Computed values

[r2SCAN+rVV10 with HSE06 band edges] KBr (100)/ErAuSn (110) heterojunction, coincidence cell 3 (remark: 4f levels left out): valence offset (film less substrate) = -4.08 eV, conduction offset (film less substrate) = 1.41 eV
[r2SCAN+rVV10 with HSE06 band edges] HgCdTe2 (100) [zincblende (110)]/AlF3 (01-12) heterojunction: valence offset (film less substrate) = 7.15 eV, conduction offset (film less substrate) = -3.17 eV